| compound | symmetry | method | result |
|---|---|---|---|
| triclinic Ca₂NiTe₄O₁₀Cl₂ | #2 | r²SCAN+U | Ca root mean square displacement (1D RMSD) at 298 K 0.101 Å; Ni root mean square displacement (1D RMSD) at 298 K 0.097 Å; Te root mean square displacement (1D RMSD) at 298 K 0.092 Å; Cl root mean square displacement (1D RMSD) at 298 K 0.153 Å; O root mean square displacement (1D RMSD) at 298 K 0.111 Å |
| SrNb2O4 | Pbcm | r²SCAN | Sr root mean square displacement (1D RMSD) at 298 K 0.075 Å; Nb root mean square displacement (1D RMSD) at 298 K 0.049 Å; O root mean square displacement (1D RMSD) at 298 K 0.067 Å |
| monoclinic Hg₆Si₂O₇ | #12 | r²SCAN | Hg root mean square displacement (1D RMSD) at 298 K 0.126 Å; Si root mean square displacement (1D RMSD) at 298 K 0.094 Å; O root mean square displacement (1D RMSD) at 298 K 0.126 Å |
| monoclinic PbFeP₂O₇ | #14 | r²SCAN+U | Pb root mean square displacement (1D RMSD) at 298 K 0.105 Å; Fe root mean square displacement (1D RMSD) at 298 K 0.089 Å; P root mean square displacement (1D RMSD) at 298 K 0.077 Å; O root mean square displacement (1D RMSD) at 298 K 0.104 Å |
| tetragonal Ba₂MnTaO₆ | #139 | r²SCAN+U | Ba root mean square displacement (1D RMSD) at 298 K 0.074 Å; Mn root mean square displacement (1D RMSD) at 298 K 0.065 Å; Ta root mean square displacement (1D RMSD) at 298 K 0.054 Å; O root mean square displacement (1D RMSD) at 298 K 0.081 Å |
| K2CaSi2O5(CO3) | P6322 | r²SCAN | K root mean square displacement (1D RMSD) at 298 K 0.115 Å; Ca root mean square displacement (1D RMSD) at 298 K 0.086 Å; Si root mean square displacement (1D RMSD) at 298 K 0.075 Å; C root mean square displacement (1D RMSD) at 298 K 0.087 Å; O root mean square displacement (1D RMSD) at 298 K 0.115 Å |
| InGeS3 | P-31m | r²SCAN+rVV10 | In root mean square displacement (1D RMSD) at 298 K 0.114 Å; Ge root mean square displacement (1D RMSD) at 298 K 0.098 Å; S root mean square displacement (1D RMSD) at 298 K 0.106 Å |
| monoclinic Ba₂CaIn₂P₄ | #12 | r²SCAN+rVV10 | Ba root mean square displacement (1D RMSD) at 298 K 0.109 Å; Ca root mean square displacement (1D RMSD) at 298 K 0.106 Å; In root mean square displacement (1D RMSD) at 298 K 0.100 Å; P root mean square displacement (1D RMSD) at 298 K 0.099 Å |
| cubic TaRu₃ | #221 | r²SCAN | Ta root mean square displacement (1D RMSD) at 298 K 0.066 Å; Ru root mean square displacement (1D RMSD) at 298 K 0.060 Å |
| tetragonal Ba₃FeSbO₇ | #107 | r²SCAN+U | Ba root mean square displacement (1D RMSD) at 298 K 0.077 Å; Fe root mean square displacement (1D RMSD) at 298 K 0.071 Å; Sb root mean square displacement (1D RMSD) at 298 K 0.055 Å; O root mean square displacement (1D RMSD) at 298 K 0.090 Å |
| hexagonal BaTiSi₃O₉ | #188 | r²SCAN | Ba root mean square displacement (1D RMSD) at 298 K 0.108 Å; Ti root mean square displacement (1D RMSD) at 298 K 0.067 Å; Si root mean square displacement (1D RMSD) at 298 K 0.065 Å; O root mean square displacement (1D RMSD) at 298 K 0.093 Å |
| cubic Sc₆Rh₇Al₁₆ | #225 | r²SCAN | Sc root mean square displacement (1D RMSD) at 298 K 0.087 Å; Rh root mean square displacement (1D RMSD) at 298 K 0.076 Å; Al root mean square displacement (1D RMSD) at 298 K 0.076 Å |
| trigonal NiSn₂F₆ | #147 | r²SCAN+U+rVV10 | Ni root mean square displacement (1D RMSD) at 298 K 0.110 Å; Sn root mean square displacement (1D RMSD) at 298 K 0.132 Å; F root mean square displacement (1D RMSD) at 298 K 0.135 Å |
| tetragonal Ag₂MnAlTe₄ | #82 | r²SCAN+rVV10 | Ag root mean square displacement (1D RMSD) at 298 K 0.178 Å; Mn root mean square displacement (1D RMSD) at 298 K 0.150 Å; Al root mean square displacement (1D RMSD) at 298 K 0.144 Å; Te root mean square displacement (1D RMSD) at 298 K 0.146 Å |
| monoclinic CsSnCl₃ | #14 | r²SCAN+rVV10 | Cs root mean square displacement (1D RMSD) at 298 K 0.200 Å; Sn root mean square displacement (1D RMSD) at 298 K 0.187 Å; Cl root mean square displacement (1D RMSD) at 298 K 0.207 Å |
| monoclinic Fe₂P₂O₇ | #14 | r²SCAN+U | Fe root mean square displacement (1D RMSD) at 298 K 0.084 Å; P root mean square displacement (1D RMSD) at 298 K 0.071 Å; O root mean square displacement (1D RMSD) at 298 K 0.106 Å |
| monoclinic Mn₂SnS₆ | #12 | r²SCAN+rVV10 | Mn root mean square displacement (1D RMSD) at 298 K 0.089 Å; Sn root mean square displacement (1D RMSD) at 298 K 0.101 Å; S root mean square displacement (1D RMSD) at 298 K 0.096 Å |
| sillimanite (Al₂SiO₅) | - | r²SCAN | Al root mean square displacement (1D RMSD) at 298 K 0.060 Å; Si root mean square displacement (1D RMSD) at 298 K 0.057 Å; O root mean square displacement (1D RMSD) at 298 K 0.075 Å |
| tetragonal MgBeS₂ | #122 | r²SCAN | Mg root mean square displacement (1D RMSD) at 298 K 0.101 Å; Be root mean square displacement (1D RMSD) at 298 K 0.097 Å; S root mean square displacement (1D RMSD) at 298 K 0.088 Å |
| monoclinic Cs₂S₂O₈ | #14 | r²SCAN | Cs root mean square displacement (1D RMSD) at 298 K 0.176 Å; S root mean square displacement (1D RMSD) at 298 K 0.158 Å; O root mean square displacement (1D RMSD) at 298 K 0.200 Å |
| orthorhombic BaSrSi₄ | #62 | r²SCAN | Ba root mean square displacement (1D RMSD) at 298 K 0.109 Å; Sr root mean square displacement (1D RMSD) at 298 K 0.131 Å; Si root mean square displacement (1D RMSD) at 298 K 0.125 Å |
| Nd4Si2O7Se3 | I41/amd | r²SCAN | Nd root mean square displacement (1D RMSD) at 298 K 0.077 Å; Si root mean square displacement (1D RMSD) at 298 K 0.067 Å; O root mean square displacement (1D RMSD) at 298 K 0.089 Å; Se root mean square displacement (1D RMSD) at 298 K 0.097 Å |
| Ba2SiS4 | P21/m | r²SCAN+rVV10 | Ba root mean square displacement (1D RMSD) at 298 K 0.113 Å; Si root mean square displacement (1D RMSD) at 298 K 0.099 Å; S root mean square displacement (1D RMSD) at 298 K 0.115 Å |
| orthorhombic SrCaZnSbP | #36 | r²SCAN+rVV10 | Sr root mean square displacement (1D RMSD) at 298 K 0.103 Å; Ca root mean square displacement (1D RMSD) at 298 K 0.118 Å; Zn root mean square displacement (1D RMSD) at 298 K 0.118 Å; Sb root mean square displacement (1D RMSD) at 298 K 0.099 Å; P root mean square displacement (1D RMSD) at 298 K 0.095 Å |